With DFT-PBEsol, we obtain for fluorite-type BaF<sub>2</sub> a lowest zone-center optical phonon frequency (negative if imaginary) of 183.7 cm-1, an average κ<sub>L</sub> at room temperature of 6.729 W/mK and a κ<sub>l</sub>,avg (300 K, no isotope scattering) of 6.745 W/mK. When it is measured, the thermal conductivity is 0.109 W/(cm K) (single crystal, 305 K).

Calculations on cubic Mo<sub>3</sub>Ag [Pm-3n, no. 223] with PET-OMat-S (machine-learned potential) yield a lowest zone-center optical phonon frequency (negative if imaginary) of 76.77 cm-1.

Calculations on Ca2PbN2 [I4/mmm] with PET-OMat-S (machine-learned potential) yield a lowest zone-center optical phonon frequency (negative if imaginary) of -52.13 cm-1.

With PET-MAD-S 1.6 (machine-learned potential), we obtain for tetragonal NbRuPtIr [P4mm, no. 99] a lowest zone-center optical phonon frequency (negative if imaginary) of 68.89 cm-1.

With MACE-MPA-0 (machine-learned potential), we obtain for monoclinic CoAl<sub>5</sub> [P2/m, no. 10] a lowest zone-center optical phonon frequency (negative if imaginary) of 77.60 cm-1.

With MACE-MPA-0 (machine-learned potential), we obtain for white tin (Sn) (under 3 GPa) a lowest zone-center optical phonon frequency (negative if imaginary) of 50.74 cm-1.

Calculations on hcp Ag (+3% strain along the [1-100] axis, no transverse cell relaxation) with DFT-PBEsol yield a lowest zone-center optical phonon frequency (negative if imaginary) of 68.75 cm-1, an electron-phonon coupling strength λ of 0.156 and an electron MFP at room temperature of 40.11 nm. Experiment gives unstrained Ag (Fm-3m) an electron–phonon coupling constant of 0.1 (point-contact (transport-like) lambda, free-electron model, point-contact spectroscopy).

Calculations on rhombohedral InBP<sub>2</sub> [R-3m, no. 166] with DFT-r2SCAN yield a lowest zone-center optical phonon frequency (negative if imaginary) of -45.99 cm-1.

With DFT-PBEsol, we obtain for tetragonal Li<sub>2</sub>SiN<sub>2</sub> [I4/mmm, no. 139] a lowest zone-center optical phonon frequency (negative if imaginary) of 217.7 cm-1, an average electronic part of the relative permittivity of 4.494 and a n<sub>∞</sub> (orientational average) of 2.120.

With WC, we obtain for tetragonal Li<sub>2</sub>CN<sub>2</sub> [I4/mmm, no. 139] a lowest zone-center optical phonon frequency (negative if imaginary) of 286.4 cm-1.

With DFT-PBEsol, we obtain for rhombohedral TiSiC<sub>2</sub> [R3m, no. 160] a lowest zone-center optical phonon frequency (negative if imaginary) of 164.2 cm-1, an average κ<sub>L</sub> at room temperature of 106.2 W/mK, a lattice thermal conductivity perpendicular to the c axis at room temperature of 129.4 W/mK, a c-axis phonon thermal conductivity κ<sub>ph</sub> at room temperature of 59.81 W/mK and a κ<sub>l</sub>,avg (300 K, no isotope scattering) of 117.6 W/mK.

With DFT-PBEsol, we obtain for D019 Ti<sub>3</sub>Al (-1.5% equibiaxial strain in (0001)) a lowest zone-center optical phonon frequency (negative if imaginary) of 144.5 cm-1.

With DFT-PBEsol, we obtain for B1 SrTe (+0.8% equibiaxial strain in (001)) a lowest zone-center optical phonon frequency (negative if imaginary) of 112.8 cm-1, an average κ<sub>L</sub> at room temperature of 8.393 W/mK, a lattice thermal conductivity perpendicular to the c axis at room temperature of 8.038 W/mK, a c-axis phonon thermal conductivity κ<sub>ph</sub> at room temperature of 9.105 W/mK and a κ<sub>l</sub>,avg (300 K, no isotope scattering) of 8.656 W/mK.

Calculations on hexagonal Ta<sub>2</sub>AsP [P-6m2, no. 187] with DFT-PBEsol yield a lowest zone-center optical phonon frequency (negative if imaginary) of 154.6 cm-1.

Calculations on cubic Li<sub>3</sub>PbGaTe<sub>4</sub> [P-43m, no. 215] with DFT-PBEsol yield a lowest zone-center optical phonon frequency (negative if imaginary) of 26.72 cm-1.

Calculations on V2WCN2 [P3m1] with DFT-r2SCAN yield a lowest zone-center optical phonon frequency (negative if imaginary) of 183.9 cm-1.